Simulation summary

* MnBrCl2 (C2/m): r2SCAN + SOC magnetic anisotropy constant 0.28 MJ/m³, magnetic anisotropy energy 0.17 meV per magnetic atom
* CaMnIrSi₂ (I4̄m2, #119): r2SCAN + SOC magnetic anisotropy constant 3.09 MJ/m³, magnetic anisotropy energy 1.6 meV per magnetic atom, magnetic anisotropy field 20 T, magnetic hardness parameter 5.19, bound on the energy product 29 kJ/m³, spin magnetisation 0.38 T
* Fe₅RhIr₂ (I4/mmm, #139): r2SCAN + SOC magnetic anisotropy constant -5.49 MJ/m³, magnetic anisotropy energy -0.72 meV per magnetic atom, spin magnetisation 2.06 T
* CrRu₅Al₄ (P4/mmm, #123): r2SCAN + SOC magnetic anisotropy constant 0.83 MJ/m³, magnetic anisotropy energy 0.68 meV per magnetic atom